Compound & Symmetry & System & Method & Remark & Result & expt. \\
\hline
ScPd2In2 & R-3m & - & r2SCAN meta-GGA & - & σ_abs/V for a small spherical nanoparticle in water at λ = 400–700 nm 16 μm²/μm³; σ_abs/V for a small spherical nanoparticle in water at λ = 700–1350 nm 4.7 μm²/μm³ & - \\
RbMnO4 & Pnma & - & r2SCAN meta-GGA & - & crystallographic density D_x 3.31 g/cc & density = 3.325 g/cm³ (298 K) \\
ordered Mg0.2Zn0.8Se0.4Te0.6 & No. 160 & +1% [1-100] uniaxial strain & rev-vdW-DF2 & - & calculated bandgap 0.45 eV & - \\
Ba2LaTaO6 & No. 14 & valence-band holes & HSE06 + spin-orbit coupling & - & Seebeck coefficient at room temperature and a carrier concentration of 1e+18 cm⁻³ 753 μV/K; Seebeck coefficient at room temperature and a carrier concentration of 1e+19 cm⁻³ 555 μV/K; Seebeck coefficient at room temperature and a carrier concentration of 1e+20 cm⁻³ 357 μV/K; Seebeck coefficient at room temperature and a carrier concentration of 1e+21 cm⁻³ 165 μV/K & - \\
Cs2NaTlF6 & No. 225 & - & r2SCAN meta-GGA & - & Tl–F nearest-neighbor distance 2.18 Å; Na–F nearest-neighbor distance 2.32 Å; Cs–F nearest-neighbor distance 3.18 Å & - \\
In6WO12 & No. 148 & - & r2SCAN meta-GGA & - & per-axis rms displacement of In atoms from equilibrium at 298 K 0.071 Å; per-axis rms displacement of W atoms from equilibrium at 298 K 0.059 Å; per-axis rms displacement of O atoms from equilibrium at 298 K 0.084 Å & - \\
zinc blende mercury(II) selenide & No. 216 & -1.5% [111] uniaxial strain & Stillinger-Weber (force field) & - & elastic strain energy 1.178 meV/atom; σ_uniaxial (tensile > 0) -0.885 GPa & - \\
TaMnFeGe & No. 216 & valence-band holes & HSE06 + spin-orbit coupling & - & Seebeck coefficient at room temperature and a carrier concentration of 1e+18 cm⁻³ 423 μV/K; Seebeck coefficient at room temperature and a carrier concentration of 1e+19 cm⁻³ 239 μV/K; Seebeck coefficient at room temperature and a carrier concentration of 1e+20 cm⁻³ 130 μV/K; Seebeck coefficient at room temperature and a carrier concentration of 1e+21 cm⁻³ 55 μV/K & - \\
Mg2Zn3Se4Te & Imm2 & at 6 GPa & r2SCAN meta-GGA & without LO-TO splitting & ω_max(Γ) 367 cm⁻¹ & - \\
Ac3O4I & P4/mmm & - & r²SCAN shifted to the HSE06 gap & - & long-wavelength refractive index 2.02; electronic contribution to the dielectric constant 4.08; real refractive index (589 nm) 2.07; long-wavelength birefringence 0.056; refractive-index anisotropy at 589 nm 0.065; Abbe no. 30 & - \\
NaSrInCl6 & No. 163 & - & r²SCAN+rVV10 & - & average electron effective mass 0.85 m_0 & - \\
CuInHfTe2Se & No. 63 & - & r²SCAN+rVV10 & - & average Cu Bader charge 0.22 e; average In Bader charge 0.65 e; average Hf Bader charge 1.87 e; average Te Bader charge -0.86 e; average Se Bader charge -1.03 e & - \\